Simulation summary

Compound	Symmetry	System	Functional	Remark	Result
tetragonal lanthanum manganese silicide (LaMn4Si2)	P4_2/mnm	-	r²SCAN	-	EFG tensor eigenvalue Vzz for La 1.74 ×10²¹ V/m²; lanthanum electric field gradient (EFG) asymmetry parameter 0.07; modulus of the lanthanum nuclear quadrupole coupling e²Qq/h 8.65 MHz; highest La NQR frequency 1.85 MHz; EFG tensor eigenvalue Vzz for Mn 2.00 ×10²¹ V/m²; manganese electric field gradient (EFG) asymmetry parameter 0.46
rhombohedral ZnP2Te	R3m	-	rev-vdW-DF2	without LO-TO splitting	highest Γ-point phonon frequency 377 cm^-1
Y2ScRhGa3Ge2	Amm2	-	r²SCAN	-	unscreened plasma frequency 2.78 eV; r.m.s. Fermi speed 4.80 ×10⁵ m/s; product of electrical resistivity ρ and carrier mean free path λ 31.5 ×10⁻¹⁶ Ω m²; smallest intraband plasma frequency 2.58 eV; largest principal plasma frequency 3.08 eV; resistivity–mean free path product along the best axis 23.6 ×10⁻¹⁶ Ω m²
monoclinic sodium silver bromide (Na2Ag3Br8)	C2/m	-	HSE06	-	calculated band-gap energy 0.00 eV
orthorhombic Cs2AuBrF8	Immm	-	r²SCAN	-	electron effective mass mn* (density of states) 33 mₑ; effective density of states for electrons at T = 300 K 4.7e+21 cm^-3; energy separation to the next conduction band 1.24 eV; mh 9.6 mₑ; mdh* 11 mₑ; NV (300 K) 8.9e+20 cm^-3
La2Al2SeS3	Pm	-	HSE06	-	mean atomic volume 22.1 A^3/atom
tetragonal cesium potassium plutonium oxide (Cs4KPu3O12)	I4/m	-	r2SCAN+U	-	fully spin-polarised energy range at the top of the valence band 0.23 eV; opposite-spin CBM relative to the overall CBM 0.42 eV
Mg2VN3	Cmc21	at 600 K	r²SCAN	-	cubic-to-harmonic force ratio in percent at classical thermal displacements 20; 100 × τ_4ph⁻¹/τ_total⁻¹ for heat-carrying modes 7; 100 × κC/(κP + κC) 4
trigonal Co-Cu-Al compound CoCuAl3	P3m1	-	r²SCAN	-	E_f -0.38 eV atom⁻¹
rhombohedral sodium indium oxide (NaInO2)	R-3m	-1.6% uniaxial strain along [1-100]	SevenNet-l3i5 (machine-learned potential)	-	E_strain 1.734 meV atom⁻¹; applied uniaxial stress (σ > 0 for tension) -2.683 GPa
tetragonal strontium cobalt rhodium arsenide (SrCoRhAs2)	I-4m2	-	r²SCAN	-	Néel temperature 329 K; mean-field critical temperature 572 K; energy span of the magnon dispersion 293 meV; max. magnon speed 79 km s⁻¹
β′-YMg7	-	-	r²SCAN	-	calculated band-gap energy 0.00 eV